Computed values

* orthorhombic Ca2MnAlSe5 (space group No. 36): r²SCAN total magnetic moment per formula unit 4.00 μB